formula  space group  case  method  remark  result
Ca3SeS2  P-3m1  S vacancy  r2SCAN with HSE06 band edges  further charges may be stable  (2+/1+) charge transition level above the VBM 1.35 eV; (2+/1+) charge transition level below the CBM 1.76 eV; (1+/0) charge transition level above the VBM 2.45 eV; (1+/0) charge transition level below the CBM 0.66 eV
CaSc2O4  Pnma  -  Boltzmann equation in r2SCAN  -  Wigner coherence term as a fraction of the total lattice thermal conductivity at 300 K (r2SCAN, Boltzmann transport) 9.73 %; κ_L anisotropy (max/min) at 300 K from the r²SCAN phonon BTE 2.41; worst-direction phonon thermal conductivity k_ph at 300 K (Boltzmann transport, r2SCAN) 4.74 W/mK; average phonon linewidth-to-frequency ratio at 300 K from the Boltzmann transport equation with r2SCAN 1.83 %; direction-averaged lattice contribution to the thermal conductivity at 300 K from Boltzmann transport theory at the r2SCAN level 7.01 W/mK
K3YAs2O6  P-3m1  -  DFT (r2SCAN)  -  As 4p orbital occupancy per atom 1.8; As 4p-band center vs. VBM (occupied states) -3.71 eV; O 2p orbital occupancy per atom 5.0; O 2p-band center vs. VBM (occupied states) -2.60 eV
SbInF6  R-3  -  HSE06+BSE  -  exciton binding energy (lowest direct state) 0.870 eV; E_opt (first bright exciton) 3.810 eV; n_BSE(589 nm) 1.892